Computed values

Task: estimate the r2SCAN+rVV10 result for a GdCBr(001) slab (No. 12) (outermost layer Br, subsurface Gd).
Answer: out-of-plane displacement of outer bromine atoms (positive away from the slab centre) 0.01 Å